We ran r2SCAN+U on Cu₄VPCl₆ [F-43m, #216] and found that its crystallographic density D_x is 3.26 g/cm3, its energy above the convex hull of competing phases is 104 meV atom⁻¹ and its DOS(E_F) is 0.25 per eV per atom.

We ran r²SCAN on Zr₂RuSi₂ [C2/m, #12] and found that its crystallographic density D_x is 6.65 g/cm3, its energy above the convex hull of competing phases is 14 meV atom⁻¹, its cohesive energy E_c is 6.37 eV atom⁻¹ and its DOS(E_F) is 0.40 per eV per atom.

We ran GW (G0W0@PBEsol) on HfPtSi [F-43m, #216] and found that its computed energy band gap is 1.69 eV.

We ran r²SCAN on Ba₂SrWO₆ [Fm-3m, #225] and found that its magnetization M is 0.00 μB/atom.